| Crystal | Symmetry | Case | Theory | Result |
|---|---|---|---|---|
| meyerhofferite (CaB3O3(OH)5·H2O) | - | (010) face, top layer H (out of O2H), then H, 2 O (out of O2H) and H | r2SCAN+rVV10 | displacement of surface hydrogen atoms away from the middle of the slab -0.04 Å |
| monoclinic Eu3Al2As4 | C2/c, #15 | (10-1) face, top layer Al, then EuAs | r2SCAN+rVV10 | displacement of surface aluminum atoms away from the middle of the slab -0.73 Å |
| monoclinic Ti3C2O | C2/m, #12 | (001) face, top layer a half-occupied layer of CO2, then 3 Ti | DFT (r2SCAN) | displacement of surface oxygen atoms away from the middle of the slab -0.24 Å; displacement of surface carbon atoms away from the middle of the slab -0.20 Å |
| tetragonal UPtGa5 | P4/mmm, #123 | (001) face, top layer a half-occupied layer of Pt, then 2 Ga | DFT (r2SCAN) | displacement of surface platinum atoms away from the middle of the slab -0.65 Å |
| monoclinic K4Ti3S14 | C2/c, #15 | (10-1) face, top layer S, then K | DFT (r2SCAN) | displacement of surface sulfur atoms away from the middle of the slab 0.01 Å |
| monoclinic Fe2Al9 | P21/c, #14 | (111) face, top layer Al, then Al and 2 Al | DFT (r2SCAN) | displacement of surface aluminum atoms away from the middle of the slab -0.14 Å |
| monoclinic Y4Co2InGe4 | C2/m, #12 | (201) face, top layer Y, then Ge | DFT (r2SCAN) | displacement of surface yttrium atoms away from the middle of the slab -0.10 Å |
| trigonal MgInAlF6 | P312, #149 | (2-1-14) face, top layer MgInAlF6, then MgInAlF6 | DFT (r2SCAN) | displacement of surface aluminum atoms away from the middle of the slab -0.47 Å; displacement of surface magnesium atoms away from the middle of the slab -0.54 Å; displacement of surface indium atoms away from the middle of the slab -0.32 Å |
| zinc-blende MgS | - | (110) face, top layer MgS, then MgS | DFT (r2SCAN) | displacement of surface magnesium atoms away from the middle of the slab -0.35 Å; displacement of surface sulfur atoms away from the middle of the slab 0.08 Å |
| Heusler ScPd2Ga | - | (111) face, top layer a half-occupied layer of Ga, then Pd | DFT (r2SCAN) | displacement of surface gallium atoms away from the middle of the slab -0.29 Å |
| cubic Zr2Ir6B | Fm-3m, #225 | (111) face, top layer ZrIr3, then B | DFT (r2SCAN) | displacement of surface zirconium atoms away from the middle of the slab 0.00 Å; displacement of surface iridium atoms away from the middle of the slab -0.10 Å |
| hexagonal Mn3SbTe3 | P63/m, #176 | (0001) face, top layer Mn3SbTe3, then Mn3SbTe3 | r2SCAN+rVV10 | displacement of surface manganese atoms away from the middle of the slab -0.32 Å; displacement of surface antimony atoms away from the middle of the slab -0.03 Å; displacement of surface tellurium atoms away from the middle of the slab 0.40 Å |
| bonshtedtite (Na3Fe(CO3)(PO4)) | - | (010) face, top layer a half-occupied layer of Na, then O | r2SCAN+U | displacement of surface sodium atoms away from the middle of the slab -0.10 Å |
| monoclinic LiSr2ReN4 | P21/m, #11 | (10-1) face, top layer Li, then Sr | DFT (r2SCAN) | displacement of surface lithium atoms away from the middle of the slab -0.29 Å |
| orthorhombic LiLa4NiO8 | Cmmm, #65 | (010) face, top layer 2 O, then 2 La | r2SCAN+U | displacement of surface oxygen atoms away from the middle of the slab -0.05 Å |
| monoclinic La2GaN3 | C2/c, #15 | (010) face, top layer 2 La, then 2 N | DFT (r2SCAN) | displacement of surface lanthanum atoms away from the middle of the slab -0.11 Å |
| C20H12FeN8Pd | P-1 | (110) surface, ending in N (out of C2HN) over H, H, C2H (out of C2HN) and C | r2SCAN+rVV10 | displacement of surface nitrogen atoms away from the middle of the slab -0.61 Å |
| orthorhombic CaCoTe2O8 | Cmmm, #65 | (111) face, top layer a half-occupied layer of CoO2, then O | r2SCAN+U | displacement of surface cobalt atoms away from the middle of the slab -0.51 Å |
| trigonal CaZn2As2 | P-3m1, #164 | (10-11) face, top layer Zn, then As | DFT (r2SCAN) | displacement of surface zinc atoms away from the middle of the slab -0.54 Å |
| orthorhombic CaFeOSe | Pnma, #62 | (013) face, top layer O, then Fe | DFT (r2SCAN) | displacement of surface oxygen atoms away from the middle of the slab -0.37 Å |
| La5Si3O13 | P63/m | (10-10) surface, ending in half a plane of O over La | DFT (r2SCAN) | displacement of surface oxygen atoms away from the middle of the slab -0.41 Å |
| monoclinic Mg2Ag2In | C2/c, #15 | (20-1) face, top layer Mg, then Ag2In | DFT (r2SCAN) | displacement of surface magnesium atoms away from the middle of the slab 0.10 Å |
| Ba2MnSi2O7 | C2/c | (110) surface, ending in O over O and BaSi | r2SCAN+U | displacement of surface oxygen atoms away from the middle of the slab -0.37 Å |
| monoclinic Ca3Au2Ga4 | C2/m, #12 | (20-1) face, top layer a half-occupied layer of Ca, then Au | DFT (r2SCAN) | displacement of surface calcium atoms away from the middle of the slab -0.34 Å |